First-principles data

Compound & Symmetry & Method & Result \\
\hline
trigonal SnCaSeO₆ & No. 149 & HISS+SOC & cell volume (9 atoms) 111.3 Å³ \\
rhombohedral cesium hexafluoroiodate(V) & No. 166 & SevenNet-l3i5 (machine-learned potential) & unit cell volume (hexagonal axes, Z = 3) 488.6 Å³ \\
MoP & P-6m2 & r2SCAN+rVV10 & volume of the conventional unit cell 28.69 Å³; number of formula units Z 1 \\
NdRh3Si2 & Imma & r2SCAN meta-GGA & cell volume (Z = 4) 387.4 Å³ \\
orthorhombic-I tin(IV) oxide & - & r2SCAN meta-GGA & unit cell volume (Z = 8) 275.0 Å³ \\
Hf3ZrC4 & Pm-3m & PBE+rVV10L & cell volume 100.8 Å³; number of formula units Z 1 \\
rhombohedral calcium zirconium trioxide & No. 161 & MS-B86bl & unit-cell volume (hexagonal axes) 408.5 Å³; number of formula units Z 6 \\
tetragonal intermetallic CaLa₂Pd₃ & No. 123 & HSE06 hybrid DFT & volume of the conventional unit cell (Z = 1) 145.2 Å³ \\